When MgHfNiRh in F-43m is calculated with r2SCAN, the real part of the dielectric constant at a wavelength of 633 nm is 2.3 and the imaginary part of the dielectric function at 633 nm is 7.7. When Li2AuTl in F-43m is calculated with r2SCAN, the real part of the dielectric constant at a wavelength of 633 nm is -14 and the imaginary part of the dielectric function at 633 nm is 5.0. When PdPt6Ag in Amm2 is calculated with r2SCAN, the real part of the dielectric constant at a wavelength of 633 nm is -16 and the imaginary part of the dielectric function at 633 nm is 18. When V6NiIr in Pm-3 is calculated with r2SCAN, the real part of the dielectric constant at a wavelength of 633 nm is -10 and the imaginary part of the dielectric function at 633 nm is 37. When RhTeS2 in R-3m is calculated with r2SCAN, the real part of the dielectric constant at a wavelength of 633 nm is 2.3 and the imaginary part of the dielectric function at 633 nm is 20. When Mn2GaAl in P4/mmm is calculated with r2SCAN, the real part of the dielectric constant at a wavelength of 633 nm is 1.9 and the imaginary part of the dielectric function at 633 nm is 17. When Sc5Sb4Te in I4/m is calculated with r2SCAN+rVV10, the real part of the dielectric constant at a wavelength of 633 nm is 9.6 and the imaginary part of the dielectric function at 633 nm is 13. When Au8Al2Sn in C2/m is calculated with r2SCAN, the real part of the dielectric constant at a wavelength of 633 nm is -18 and the imaginary part of the dielectric function at 633 nm is 22. When CaCu2Sb2 in I4/mmm is calculated with r2SCAN, the real part of the dielectric constant at a wavelength of 633 nm is 3.4 and the imaginary part of the dielectric function at 633 nm is 10. We ran r2SCAN on BaSc2S3 in P-3m1 and found that its real part of the dielectric constant at a wavelength of 633 nm is -1.6 and its imaginary part of the dielectric function at 633 nm is 1.7. We ran r2SCAN on BaIr2GaB in I4mm and found that its real part of the dielectric constant at a wavelength of 633 nm is 5.6 and its imaginary part of the dielectric function at 633 nm is 13. When La3Cu3Ga2 in Cmcm is calculated with r2SCAN, the real part of the dielectric constant at a wavelength of 633 nm is -4.9 and the imaginary part of the dielectric function at 633 nm is 18. We ran r2SCAN on V5Pt in C2/m and found that its real part of the dielectric constant at a wavelength of 633 nm is -7.0 and its imaginary part of the dielectric function at 633 nm is 28. When Sr2Ru2O7 in Fd-3m is calculated with r2SCAN, the real part of the dielectric constant at a wavelength of 633 nm is 4.8 and the imaginary part of the dielectric function at 633 nm is 11. We ran r2SCAN+rVV10 on Ca3YSe4 in Cmmm and found that its real part of the dielectric constant at a wavelength of 633 nm is 2.8 and its imaginary part of the dielectric function at 633 nm is 0.62. When Sc3PdZn3Ge2 in P-62m is calculated with r2SCAN, the real part of the dielectric constant at a wavelength of 633 nm is 6.1 and the imaginary part of the dielectric function at 633 nm is 19. We ran r2SCAN on Y3Cu11 in Immm and found that its real part of the dielectric constant at a wavelength of 633 nm is -7.5 and its imaginary part of the dielectric function at 633 nm is 13. When EuRu2Ge2 in I4/mmm is calculated with r2SCAN, the real part of the dielectric constant at a wavelength of 633 nm is 4.6 and the imaginary part of the dielectric function at 633 nm is 15. We ran r2SCAN on RuAl5 in P-62m and found that its real part of the dielectric constant at a wavelength of 633 nm is 21 and its imaginary part of the dielectric function at 633 nm is 40. When CuAl2-type Mo2B is calculated with r2SCAN, the real part of the dielectric constant at a wavelength of 633 nm is 7.3 and the imaginary part of the dielectric function at 633 nm is 27. When LaPd2ZnAl in P4/nmm is calculated with r2SCAN, the real part of the dielectric constant at a wavelength of 633 nm is -6.1 and the imaginary part of the dielectric function at 633 nm is 14. We ran r2SCAN on WPd4 in R-3m and found that its real part of the dielectric constant at a wavelength of 633 nm is -17 and its imaginary part of the dielectric function at 633 nm is 27. We ran r2SCAN on La2Ni2Ge3 in Cmcm and found that its real part of the dielectric constant at a wavelength of 633 nm is 4.5 and its imaginary part of the dielectric function at 633 nm is 20. When MgNiZn4 in Pmma is calculated with r2SCAN, the real part of the dielectric constant at a wavelength of 633 nm is -3.9 and the imaginary part of the dielectric function at 633 nm is 24. When RbKAl2Sn2 in P4mm is calculated with r2SCAN, the real part of the dielectric constant at a wavelength of 633 nm is 25 and the imaginary part of the dielectric function at 633 nm is 15. When Cu5AgAu6 in Immm is calculated with r2SCAN, the real part of the dielectric constant at a wavelength of 633 nm is -9.6 and the imaginary part of the dielectric function at 633 nm is 6.7. We ran r2SCAN on Hf2ZrP in Cmcm and found that its real part of the dielectric constant at a wavelength of 633 nm is 2.2 and its imaginary part of the dielectric function at 633 nm is 23. We ran r2SCAN on La6YAg5 in Cmmm and found that its real part of the dielectric constant at a wavelength of 633 nm is -8.5 and its imaginary part of the dielectric function at 633 nm is 15. When YSc2Pt9 in P4/mmm is calculated with r2SCAN, the real part of the dielectric constant at a wavelength of 633 nm is 22 and the imaginary part of the dielectric function at 633 nm is 26. We ran r2SCAN on Sc6HfZr5 in C2/m and found that its real part of the dielectric constant at a wavelength of 633 nm is -6.1 and its imaginary part of the dielectric function at 633 nm is 14. When EuCu6P2 in P4/mmm is calculated with r2SCAN, the real part of the dielectric constant at a wavelength of 633 nm is -3.2 and the imaginary part of the dielectric function at 633 nm is 12. When Y4MgCu5 in P4/mmm is calculated with r2SCAN, the real part of the dielectric constant at a wavelength of 633 nm is -5.6 and the imaginary part of the dielectric function at 633 nm is 9.9.